We ran r²SCAN on Sr2ScUS6 in P21/c and found that its avg. Bader vol. (Sr) is 19.1 Å3, its avg. Bader vol. (Sc) is 10.2 Å3, its avg. Bader vol. (U) is 18.1 Å3 and its avg. Bader vol. (S) is 29.9 Å3. We ran r²SCAN on monoclinic Ta5NbC4 in C2/m, no. 12 and found that its avg. Bader vol. (Ta) is 14.7 Å3, its avg. Bader vol. (Nb) is 10.4 Å3 and its avg. Bader vol. (C) is 11.2 Å3. When Sr4Ge2Bi5 in P2/m is calculated with r2SCAN+rVV10, the avg. Bader vol. (Sr) is 21.0 Å3, the avg. Bader vol. (Ge) is 30.5 Å3 and the avg. Bader vol. (Bi) is 41.7 Å3. We ran r2SCAN+rVV10 on rhombohedral Cs4Ce3AgS8 in R-3m, no. 166 and found that its avg. Bader vol. (Cs) is 35.8 Å3, its avg. Bader vol. (Ag) is 21.1 Å3, its avg. Bader vol. (Ce) is 19.2 Å3 and its avg. Bader vol. (S) is 31.5 Å3. When monoclinic NaNi(SO4)F in C2/c, no. 15 is calculated with r2SCAN+U, the avg. Bader vol. (Na) is 8.3 Å3, the avg. Bader vol. (Ni) is 8.8 Å3, the avg. Bader vol. (S) is 3.4 Å3, the avg. Bader vol. (O) is 14.4 Å3 and the avg. Bader vol. (F) is 12.4 Å3. When tetragonal Pt4GeSi in P4/mmm, no. 123 is calculated with r²SCAN, the avg. Bader vol. (Pt) is 19.3 Å3, the avg. Bader vol. (Ge) is 11.4 Å3 and the avg. Bader vol. (Si) is 7.5 Å3. When tetragonal Ag2AuF in P4/mmm, no. 123 is calculated with r²SCAN, the avg. Bader vol. (Ag) is 15.7 Å3, the avg. Bader vol. (Au) is 18.8 Å3 and the avg. Bader vol. (F) is 11.0 Å3. We ran r²SCAN on Ag4AlF7 in C2/m and found that its avg. Bader vol. (Ag) is 18.8 Å3, its avg. Bader vol. (Al) is 3.0 Å3 and its avg. Bader vol. (F) is 12.7 Å3. When tetragonal Ba2PdPt3In4 in P-4m2, no. 115 is calculated with r²SCAN, the avg. Bader vol. (Ba) is 26.2 Å3, the avg. Bader vol. (Pd) is 23.2 Å3, the avg. Bader vol. (Pt) is 29.0 Å3 and the avg. Bader vol. (In) is 20.8 Å3. When orthorhombic FrBaAs in Pnma, no. 62 is calculated with r2SCAN+rVV10, the avg. Bader vol. (Fr) is 44.0 Å3, the avg. Bader vol. (Ba) is 30.9 Å3 and the avg. Bader vol. (As) is 48.6 Å3. When monoclinic NaV5Se8 in Cm, no. 8 is calculated with r²SCAN, the avg. Bader vol. (Na) is 11.5 Å3, the avg. Bader vol. (V) is 10.6 Å3 and the avg. Bader vol. (Se) is 28.7 Å3. We ran r²SCAN on rhombohedral Sc4RhPd2Au in R-3m, no. 166 and found that its avg. Bader vol. (Sc) is 10.7 Å3, its avg. Bader vol. (Rh) is 25.1 Å3, its avg. Bader vol. (Pd) is 24.1 Å3 and its avg. Bader vol. (Au) is 27.3 Å3.